Computed values

Task: estimate the r2SCAN meta-GGA result for the (01-13) Pd$_4$Cu$_3$Al$_2$ surface (P-3m1).
Answer: surface energy σ 1.60 J m⁻²

Q: What does r2SCAN meta-GGA give for ZnAl3 (R-3m)?
A: The N_3d(E$_F$) of Zn in states/(eV·Zn atom) is 0.012 and the N_3p(E$_F$) of Al in states/(eV·Al atom) is 0.26.

Q: What does MS1 give for Mo$_2$VC$_2$ (R-3m)?
A: The computed energy gap is 0.00 eV.

Q: What does r2SCAN meta-GGA give for CaP$_2$O$_4$ (I4/mmm)?
A: The electron band mass is 0.33 m0.

Task: estimate the r2SCAN+rVV10 result for LiPdH2F8 (P-1).
Answer: distance to the convex hull 27 meV atom⁻¹, cohesive energy of the solid 3.19 eV atom⁻¹ and density 3.48 g cm⁻³

Task: estimate the vdW-DF-C09 result for rhombohedral lanthanum iron oxide (R-3c) (under biaxial strain of +1.2% in the (0001) plane).
Answer: computed energy gap 0.00 eV

Q: What does r2SCAN meta-GGA give for Sc$_3$ZnN (R-3c)?
A: The elastic constant C$_{11}$ is 217 GPa, the elastic constant C$_{12}$ is 66.9 GPa, the elastic constant C$_{13}$ is 50.2 GPa, the elastic constant C$_{33}$ is 231 GPa, the elastic constant C$_{44}$ is 72.0 GPa and the elastic constant C$_{14}$ is 1.7 GPa.

Q: What does r2SCAN meta-GGA give for RhPdCu (Pmmn)?
A: The distance between the nearest palladium and copper atoms is 2.54 angstrom and the NN Rh–Rh separation is 2.64 angstrom.

Task: estimate the r2SCAN+U result for ilmenite-type nickel titanium trioxide (300 K).
Answer: median MFP of heat-carrying phonons 66 nm, median speed of heat-carrying phonons 4.1 km/s and median lifetime of heat-carrying phonons 12 ps

Q: What does r2SCAN meta-GGA give for RbCdInBr6 (P312)?
A: The lowest zone-center optical phonon frequency (negative if imaginary) is 36.25 1/cm, the direction-averaged optical dielectric constant is 3.031, the static refractive index n(0) averaged over directions is 1.741 and the refractive index difference n$_e$ − n$_o$ is -0.147.

Task: estimate the r2SCAN meta-GGA result for YAu4Zn (C2/m).
Answer: V$_{zz}$ at the Y nucleus -3.07 ×10²¹ V/m², η of the EFG at Y 0.01, V$_{zz}$ at the Zn nucleus 4.16 ×10²¹ V/m², η of the EFG at Zn 0.51, abs(C$_Q$) for Zn 12.3 MHz and highest Zn NQR frequency 3.52 MHz

Task: estimate the HSE06 hybrid DFT result for NbV$_3$O$_8$ (P2/m).
Answer: computed energy gap 1.90 eV